[r2SCAN+rVV10, against HSE06's band edges] BiSbTe3 in R3m, hydrogen interstitial: defect's deepest level, from the nearer band edge = 0.08 eV, defect's donor level, below the conduction-band bottom = 0.08 eV, defect's acceptor level, above the valence-band top = 0.56 eV, formation energy of interstitial H⁺ at the valence-band top = 1.25 eV